{"formula": "Ta3NbMo2", "sg": "#139", "case": "+0.5% biaxial strain parallel to (001)", "xc": "r2SCAN", "calculated band gap [eV]": 0.00}